Computed values

Crystal & Space group & Method & Result \\
\hline
CrB-type WB & - & r²SCAN & unit cell volume (Z = 4) 82.72 Å³ \\
Li$_{2}$Y$_{2}$IBr$_{7}$ & Cm & PET-MAD-S 1.6+D3(BJ) (machine-learned potential) & unit cell volume 722.9 Å³; number of atoms in the cell 24; volume per atom 30.12 Å³ \\
KNa$_{2}$Nb$_{3}$S$_{9}$ & P3m1 & PET-OMat-S+D3(BJ) (machine-learned potential) & unit cell volume (Z = 1) 344.9 Å³; volume per atom 23.00 Å³ \\
NbW$_{4}$ & I4/mmm & r²SCAN & unit cell volume (10 atoms) 163.2 Å³ \\
V$_{7}$Ga$_{2}$O$_{6}$ & C2/m & GGA-PBEsol & unit cell volume 311.0 Å³; number of formula units Z 2 \\
InGa$_{2}$ & I4/mmm & PET-OMat-S (machine-learned potential) & unit cell volume (6 atoms) 130.7 Å³; volume per atom 21.78 Å³ \\
SrSi$_{2}$O$_{5}$ & Pmn2$_{1}$ & r²SCAN & unit cell volume 222.2 Å³; number of atoms in the cell 16; volume per atom 13.89 Å³ \\
CaI$_{2}$ & Pnnm & LDA & unit cell volume (6 atoms) 225.1 Å³ \\
LiMgPtAs & F-43m & r²SCAN & unit cell volume (16 atoms) 244.1 Å³; volume per atom 15.26 Å³ \\
Li2Ga2SiS6 & Cc & GGA-PBEsol & unit cell volume (Z = 4) 888.8 Å³ \\
TiHfS$_{4}$ & P$\bar{6}$m2 & r²SCAN+D3(BJ) & unit cell volume 125.0 Å³; number of atoms in the cell 6 \\
Ca4TiN4 & P-1 & MACE-MPA-0 (machine-learned potential) & unit cell volume (18 atoms) 286.6 Å³ \\
Nb$_{8}$C$_{5}$ & R$\bar{3}$m & r²SCAN & unit cell volume (hexagonal axes, 39 atoms) 520.3 Å³; volume per atom 13.34 Å³ \\
Cs$_{4}$CdZnSi$_{2}$ & C2/m & r²SCAN & unit cell volume 635.4 Å³; number of atoms in the cell 16 \\
BaAlPb & P$\bar{6}$m2 & PET-MAD-S 1.6 (machine-learned potential) & unit cell volume 101.5 Å³; number of formula units Z 1 \\
Cu$_{2}$AgIn & P4/mmm & WC & unit cell volume (Z = 1) 61.01 Å³ \\